At the HSE level, the point defect N_S in cubic spinel zinc thioaluminate shows an E_c − ε(+1/-1) of 2.86 eV.
At the r²SCAN level, HfCo3 (space group Pm-3m) (lattice parameters set to HfIr3 values) shows a computed band gap of 0.00 eV.
According to r2SCAN+U, NaCo2As3O10 (space group P-1) has a magnetic moment per atom of 0.00 μB per atom.
At the G₀W₀@r2SCAN level, BaCo2P2 (space group I4/mmm) shows a G0W0 electron lifetime at 2 eV of 3.6 fs, a G0W0 electron inelastic mean free path at 2 eV of 1.6 nm, a G0W0 electron inelastic mean free path at 5 eV of 1.3 nm, a quasihole lifetime at 2 eV from one-shot GW of 3.8 fs and a hole IMFP at 2 eV (G0W0) of 0.7 nm.
According to optB88-vdW, Ni3TeO6 (nickel orthotellurate) (space group R3) has a longitudinal sound velocity of 6.58 km s⁻¹, a transverse elastic wave velocity of 3.41 km s⁻¹ and a Debye temp. of 518 K.
At the r²SCAN level, La2Pd4InGe3 (space group P-4m2) shows a germanium 4p density of states at the Fermi energy per eV per germanium atom of 0.52.
At the r²SCAN level, SrLa2Y9Zn2S10 (space group P4/nmm) shows an E_form of -1.97 eV atom⁻¹.
According to r²SCAN, LaVSi3 (space group P63/mmc) has an E_form of -0.62 eV atom⁻¹.
According to r2SCAN with HSE06 band edges, Cd vacancy in Cu4CdZnSn2S8 (space group P-42m) (in the growth that favours it most) (remark: further charges may be stable) has a defect formation energy with E_F halfway between the VBM and CBM of 1.40 eV.
According to r2SCAN+rVV10, V3B4 (001) (Immm) on a TiO2 (100) (P42/mnm) substrate (remark: this method failed a lab check: work of separation) has an ideal work of separation of 2.52 J/m².
At the r2SCAN+U level, CuGeO3 (copper germanate) (space group Pbcm) shows an E_form of -1.44 eV atom⁻¹.
At the r2SCAN+rVV10 level, CdNpO2(TeO3)2 (space group C2/m) shows an effective mass of electrons of 4.50 m0.
According to r²SCAN, NiAuSn4 (space group P21/c) has a DOS(E_F) (with SOC) of 0.39 per eV per atom.
At the r2SCAN+rVV10 level, HAsO3 (metaarsenic acid) (space group P-1) shows a bulk elastic modulus of 38 GPa.
At the r²SCAN level, Ba2WN3 (space group P-1) (temperature: 600 K) shows a cubic anharmonicity of the forces at classical thermal amplitudes as a percentage of the harmonic term of 22, a percentage of the inverse lifetime of heat-carrying phonons due to four-phonon collisions of 13 and a coherence contribution to lattice thermal conductivity in percent of 19.
At the SevenNet-0 (machine-learned potential) level, LaYFe2C4 (space group P1) (periodic 1/1 multilayer) shows an E_form of -0.32 eV atom⁻¹.